Computed values

Compound & Symmetry & Case & Method & Tensile surface stress averaged over directions [N/m] \\
\hline
SrPtIn & Pnma & (101) surface, ending in SrPt over Sr & DFT-r2SCAN & 0.8 \\